We ran r2SCAN+rVV10 on WP2Se7 [C2] and found that its net magnetic moment is 0.00 μB per formula unit.

When tetragonal Hf2Co2Ir2InAl [P-4m2] is calculated with r2SCAN, the net magnetic moment is 0.00 μB per formula unit.

We ran r2SCAN+U on orthorhombic manganese indium fluoride (MnInF3) [Ama2] and found that its net magnetic moment is 0.00 μB per formula unit.

We ran PBEsol on orthorhombic LiMnPO [Pmma] and found that its net magnetic moment is 0.00 μB per formula unit.

When rhombohedral rubidium gadolinium indium iodide (RbGdIn2I6) [R3] is calculated with HSE06 (remark: another spin order may be lower), the net magnetic moment is 7.0 μB per formula unit.

We ran r2SCAN on Cs2BiOF3 [Pmc21] and found that its net magnetic moment is 0.00 μB per formula unit.

We ran r2SCAN on rhombohedral bismuth magnesium indium oxide (BiMg2InO6) [R3] and found that its net magnetic moment is 0.00 μB per formula unit.

When tetragonal Eu2ZnO2BrCl [I4mm] is calculated with r2SCAN, the net magnetic moment is 14.0 μB per formula unit.